First-principles data

Cd2SnS2Te (P3m1) by vdW-DF-cx => unit-cell volume (Z = 1) 185.4 Å³
B1 AgCl by PET-OMat-S (machine-learned potential) => unit-cell volume 175.9 Å³, number of formula units Z 4, volume per atom 21.99 Å³
cubic Laves phase Mo2Hf by LDA => unit-cell volume 412.6 Å³, number of formula units Z 8
fcc Ag by PET-OMAD-S (machine-learned potential) => unit-cell volume (4 atoms) 66.40 Å³
AgK2I3 (#62) by HSEsol => unit-cell volume (24 atoms) 911.8 Å³
W15Ru48Ir (Fmm2) by r2SCAN => unit-cell volume (256 atoms) 3589 Å³
Na2B3O (#65) by r2SCAN+rVV10 => unit-cell volume 295.0 Å³, number of atoms in the cell 24
ScMgNO (#51) by BEEF-vdW => unit-cell volume 101.6 Å³, number of atoms in the cell 8
AgKRb4Te2H2 (#139) by r2SCAN => unit-cell volume 633.3 Å³, number of atoms in the cell 20, volume per atom 31.67 Å³
Nb5MoMn4 (P4/mmm) by PET-OMat-S (machine-learned potential) => unit-cell volume (10 atoms) 150.3 Å³
TiSi2O6 (C222) by LDA => unit-cell volume (18 atoms) 274.4 Å³, volume per atom 15.24 Å³
Bi2S3 (#164) by optB88-vdW => unit-cell volume 135.6 Å³, number of atoms in the cell 5
LuGdO3 (#62) by r2SCAN => unit-cell volume (20 atoms) 276.6 Å³, volume per atom 13.83 Å³
Al6HfSc2 (#191) by r2SCAN => unit-cell volume 161.0 Å³, number of formula units Z 1
Fe3PdPt3Ni5 (Pmmm) by PBEsol => unit-cell volume 147.8 Å³, number of atoms in the cell 12
Tl2Fe5Cr (#139) by PET-OMat-S (machine-learned potential) => unit-cell volume 236.5 Å³, number of atoms in the cell 16